HSE06 run on ordered Hf0.5Zr0.5O2 in #7, magnesium-magnesium pair (Mg_Hf–Mg_Hf), ordered alloy (remark: Mg_Hf–Mg_Hf(-4) can rearrange into a lower defect; Mg_Hf–Mg_Hf(-4) may not be converged) finished: metastable (3−/4−) level relative to the valence band maximum = 1.69 eV, metastable (3−/4−) level's depth below the conduction band minimum = 3.90 eV
r²SCAN run on IGZO in #10, vacancy-magnesium pair (Va_Ga–Mg_Zn), ordered alloy (remark: the host may rearrange around Mg_Zn–v_Ga(0)) finished: metastable (0/1−) level relative to the valence band maximum = 0.49 eV
HSE06 run on alpha-aluminum oxide in #167, silicon-hafnium pair (Si_Al–Hf_Al) (remark: Hf_Al–Si_Al(-4) can rearrange into a lower defect; some electrons of Hf_Al–Si_Al(-4) may be the host's own) finished: metastable (3−/4−) level relative to the valence band maximum = 7.75 eV, metastable (3−/4−) level's depth below the conduction band minimum = 0.36 eV
r²SCAN run on monoclinic hafnia, zirconium-barium pair (Zr_Hf–Ba_Hf) finished: metastable (1−/2−) level relative to the valence band maximum = 0.88 eV